First-principles data

With vdW-DF-cx, we obtain for Cs4IrS4 [C2/m] (remark: not the ground state) a largest atomic spin magnetic moment of 1.084 μ_B. With RS-DDH, we obtain for the neutral point defect V$_\text{I}$ (next to 2 Ga and 1 Y) in monoclinic YGaI$_4$ [No. 12] (supercell size: 36 atoms) a largest atomic spin magnetic moment of 0.187 μ_B. Calculations on a two-dimensional crystal of monoclinic WMoVSe$_6$ [No. 8] (1L) with BEEF-vdW yield a largest atomic spin magnetic moment of 0.747 μ_B.